Computed values

Crystal & Symmetry & System & Method & Remark & Result \\
\hline
PrMg (100)/tetragonal hafnium oxide (001) & - & - & r²SCAN+rVV10 & this method failed a lab check: work of separation & W$_{sep}$ 1.56 J/m2 \\
intermetallic Cu$_2$AuSn$_4$ & R$\bar{3}$m & - & r²SCAN & - & B$_0$ 82 GPa \\
CoPtNi3Al3 & P4mm & - & BEEF-vdW & - & electronic density of states near the Fermi level (within about 0.4 eV) 0.682 states/eV per atom \\
Mg2MnWO6 & R3, rhombohedral & at 600 K & r²SCAN+U & - & κ$_L$ ∥ a (within one 100 nm grain) 2.5 W/(m·K); intragrain lattice thermal conductivity along b for a grain size of 100 nm 2.5 W/(m·K); c-axis lattice thermal conductivity of a single 100 nm grain 2.2 W/(m·K) \\
nickel bismuth selenide (NiBiSe) & Pmn2$_1$ & - & HSE & - & E$_{form}$ -0.27 eV per atom \\
diamond-cubic germanium & - & complex of an oxygen interstitial and a germanium vacancy & r²SCAN & - & trap level E$_t$ − E$_v$ (0/-1) 0.14 eV; trap level E$_t$ − E$_v$ (-1/-2) 0.40 eV \\
Rb2Ni3S4 & Fmmm & at 300 K & r²SCAN & - & 50% quantile of the κ$_L$-weighted phonon frequency distribution 56 1/cm; 90% quantile of the κ$_L$-weighted phonon frequency distribution 170 1/cm \\
Sr$_2$LiNH$_2$ & Pnma & - & r²SCAN with spin–orbit coupling & The holes are so heavy that they may hop rather than move in bands, which the calculation assumes & intrinsic thermopower at 900 K with a scattering rate proportional to the density of states -997 μV/K \\